Simulation summary

LiCa4B3N6 in Im-3m (at 300 K) was studied in DFT-r2SCAN, where its lattice thermal conductivity equals 4.4 W/(m K), its isotopically pure lattice thermal conductivity equals 4.8 W/(m K), its lattice thermal conductivity in 100 nm grains equals 3.8 W/(m K), its lattice thermal diffusivity equals 1.9 mm²/s, its isochoric heat capacity equals 2.34 MJ/(m³ K) and its heat capacity weighted anharmonic linewidth percent of frequency equals 2.4. Within DFT-r2SCAN, Fe3RhAs4 in Pm, No. 6 is found to have a shear modulus of 71.0 GPa, a Young's modulus of 170 GPa, a Poisson ratio of 0.20, a density of 8.06 g/cm³, a hydrostatic bulk modulus of 91.3 GPa and a universal anisotropy index of 0.39. Within r2SCAN+rVV10, BeSiN2(010) (Pna2_1) covered by W2C(010) (Pbcn) is found to have a shortest distance across of 1.86 Å and an interface dipole of 0.573 eV. C11H14N2O4 in P2_1, No. 4 was studied in r2SCAN+rVV10, where its electron density of states mass equals 14 m_e, its effective density of conduction states at 300 K equals 1.3e+21 per cm³, its distance to the next conduction band equals 0.00 eV, its hole mass equals 7.7 m_e, its hole density of states mass equals 8.0 m_e and its effective density of valence states at 300 K equals 5.7e+20 per cm³.